{"compound": "ZrVSi₄", "space_group": "P2, #3", "method": "PBEsol", "unit-cell volume (Z = 3) [Å³]": 259.0}
{"compound": "Bi₃Sb₂Te₂", "space_group": "C2/m, #12", "method": "r²SCAN+rVV10", "volume of the conventional unit cell [Å³]": 486.9, "number of formula units Z": 2}
{"compound": "Hf₅C₂N₃", "space_group": "R3̄m, #166", "method": "MACE-MPA-0 (machine-learned potential)", "volume of the conventional unit cell (hexagonal axes) [Å³]": 357.6, "number of formula units Z": 3}
{"compound": "PtB₂S₄O₁₆", "space_group": "P1̄, #2", "method": "r²SCAN+rVV10", "unit cell volume [Å³]": 282.9, "number of atoms in the cell": 23}
{"compound": "YCuTe₂", "space_group": "P6₃mc, #186", "method": "HSE06", "unit cell volume [Å³]": 229.3, "number of atoms in the cell": 8}
{"compound": "MnCdS2", "space_group": "P-4m2", "method": "r²SCAN+rVV10", "remark": "not the ground state", "volume of the conventional unit cell [Å³]": 83.10, "number of formula units Z": 1}
{"compound": "tetragonal TlInSe2", "space_group": "I4/mcm", "method": "LAK", "cell volume V (Z = 4) [Å³]": 500.0}
{"compound": "CaScSi", "space_group": "P4/nmm, #129", "method": "PBEsol", "volume of the unit cell [Å³]": 144.3, "number of atoms in the cell": 6, "volume per atom [Å³]": 24.05}
{"compound": "Y₂ScGa₃O₉", "space_group": "P6₃, #173", "method": "r²SCAN", "unit-cell volume [Å³]": 355.4, "number of formula units Z": 2, "volume per atom [Å³]": 11.85}
{"compound": "Ba₂SbBr", "space_group": "Fm3̄m, #225", "method": "r²SCAN+rVV10", "cell volume (16 atoms) [Å³]": 572.5, "volume per atom [Å³]": 35.78}
{"compound": "SnSi3Ge4", "space_group": "P3m1", "method": "MACE-MPA-0 (machine-learned potential)", "unit cell volume [Å³]": 376.4, "number of formula units Z": 2}
{"compound": "ordered ZnSe₀.₂₅S₀.₇₅", "space_group": "Cm, #8", "method": "SevenNet-0 (machine-learned potential)", "volume of the unit cell (16 atoms) [Å³]": 337.2}